According to r2SCAN+rVV10, PuI3 (Cmcm, No. 63) has a single-layer total magnetization of 5 μB per formula unit, a monolayer thickness between outermost atomic centers of 4.87 Å, a bulk interlayer spacing of 7.04 Å and a shortest interlayer contact of 4.23 Å.
At the r2SCAN+SOC level, Cd3O2S (Cc, No. 9) (remark: The undoped crystal's own electrons and holes change the coefficient by 10 μV/K or more up to 10¹⁹ per cm³ at 600 K and up to 10²⁰ at 900 K, and the second set's often at heavier doping and lower temperature too. Those values, of which some even have their sign reversed, hang on the gap, and on giving electrons and holes the same relaxation time. r2SCAN usually makes a gap too narrow. HSE06 gives these bands a gap of 1.14 eV) shows an intrinsic carrier density at room temperature of 1.8e+15 cm⁻³, an intrinsic carrier density at 600 K of 3.9e+17 cm⁻³ and an intrinsic carrier density at 900 K of 3.2e+18 cm⁻³.
According to DFT-HSE06, NbAu2 (P6/mmm, No. 191) (at 4 GPa) (remark: without LO-TO splitting) has a highest phonon wavenumber at q = 0 (without LO–TO splitting) of 178 cm^-1.
According to r2SCAN+rVV10, Sr5Bi3 (P6_3/mcm, No. 193) (remark: the magnetic order is undecided) has a total magnetic moment per atom of 0.12 Bohr magnetons per atom.
At the DFT-PBEsol level, SrSnZr2O6 (R3, No. 146) (at 4 GPa) shows an effective mass of electrons of 0.75 mₑ.
According to DFT-PBEsol, ZrCuAg (P4/nmm, No. 129) has a ρ(300 K) of 24.9 μΩ cm.
According to DFT-r2SCAN, AgPdIO6 (P-31c) has an effective mass of electrons of 1.40 mₑ.
At the DFT-r2SCAN level, Sc2Zr3Fe2 (C2/m, No. 12) (at 600 K) shows a median mean free path of heat carriers of 6.9 nm, a median speed of heat-carrying phonons of 2.1 km s⁻¹ and a median relaxation time of heat-carrying phonons of 3.3 ps.
According to DFT-r2SCAN, Y2MgPt3Ge4 (P-4m2, No. 115) has a modulus of elasticity in shear of 38.7 GPa, a Young's modulus (Y) of 105 GPa, a Poisson's coefficient ν of 0.36, a mass per unit volume of 9.57 g/cm^3, an incompressibility K of 121 GPa and a universal elastic anisotropy (AU) of 0.72.
At the r2SCAN+rVV10 level, TlRuH2Cl8 (P-1, No. 2) shows an effective mass of holes at an angle of 7° to [110] of 21 mₑ and an effective mass of holes at an angle of 18° to [1−11] of 24 mₑ.
According to DFT-r2SCAN, Y2RhPt3Al4 (P-4m2, No. 115) has a reflectivity for light of wavelength 450 nm of 50 %, a reflectivity for light of wavelength 550 nm of 53 %, a reflectivity for light of wavelength 633 nm of 60 % and a reflectivity for light of wavelength 650 nm of 60 %.
According to DFT-r2SCAN, K2P2O5F2 (C2/c, No. 15) has an effective electron mass at 3° to the [101] direction of 0.52 mₑ, a b-axis electron effective mass of 0.57 mₑ and an effective electron mass at 27° to the [10−1] direction of 0.61 mₑ.
At the PET-OMat-S (machine-learned potential) level, Ru at the Fe position (10-fold site) in Fe2Te (P-3m1, No. 164) (1 in 16) (remark: doubtful: it includes the strain energy of another functional's geometry) shows a substitutional energy of 0.20 eV.
At the r2SCAN and r2SCAN+rVV10 level, NSe2 (P1) (remark: signs depend on the cell's orientation) shows a r43 of 1.22 pm/V, a r33 of -1.18 pm/V, a r41 of -1.08 pm/V, a r31 of -0.81 pm/V, a r53 of -0.60 pm/V and a r51 of -0.27 pm/V.
According to r2SCAN+rVV10, Ba2YTe3 (C2/m, No. 12) has a DOS at the Fermi level (SOC included) of 0.36 per eV per atom.
At the DFT-r2SCAN level, KNa2P3O9 (P-1) shows an elastic tensor component C24 of 0.1 GPa, an elastic tensor component C25 of 2.4 GPa, an elastic tensor component C26 of -3.7 GPa, an elastic tensor component C34 of -3.6 GPa, an elastic tensor component C35 of -0.8 GPa and an elastic tensor component C36 of 0.8 GPa.
At the DFT-r2SCAN level, Ca2Sb2O7 (Fd-3m) shows an average Ca Bader charge of 1.60 e, an average Sb Bader charge of 3.13 e and an average O Bader charge of -1.35 e.
At the DFT-r2SCAN level, BaAg3Au2 (P6/mmm, No. 191) shows an elastic tensor component C11 of 92.2 GPa, an elastic tensor component C12 of 56.6 GPa, an elastic tensor component C13 of 63.5 GPa, an elastic tensor component C33 of 119 GPa and an elastic tensor component C44 of 20.5 GPa.
At the PET-MAD-S 1.6 (machine-learned potential) level, a neutral Al antisite on the Pt site in MgZr3Pt2PdAl2 (Cm, No. 8) (27-atom cell, from the pure elements) shows a ΔEf of 1.96 eV.
At the vdW-DF3-opt2 level, Ca at the Sr position in SrAuSi (P-3m1, No. 164) (1 in 18) (remark: doubtful: it includes the strain energy of another functional's geometry) shows a substitutional energy of 0.08 eV.
At the DFT-r2SCAN level, CaPd2Ga5 (Immm, No. 71) shows an unscreened Drude plasma frequency ħω_p of 5.33 eV, a smallest principal Drude plasma energy ħω_p of 4.71 eV, a lowest plasmon excitation energy of 13.85 eV, a plasmonic figure of merit −ε′/ε″ at 633 nm of 0.54, a total solar absorptance of an opaque surface of 32 % and a VLT (10 nm film) of 20 %.
At the DFT-r2SCAN level, Hf2WAu (P4/mmm, No. 123) shows a ρ × λ (worst axis) of 11.2 ×10⁻¹⁶ Ω m².
At the r2SCAN+rVV10 level, Tl4Ta2S11 (P-1, No. 2) shows an E above hull of 0.0 meV atom⁻¹, an E_coh per atom of 4.19 eV per atom, a mass per unit volume of 5.88 g/cm^3 and a heat of formation with spin-orbit effects included of -0.629 eV per atom.
According to r2SCAN shifted to the HSE06 gap, SrRhF6 (R-3) has an ordinary refractive index at 589 nm of 1.87 and a refractive index at 589 nm for light polarized along c of 1.89.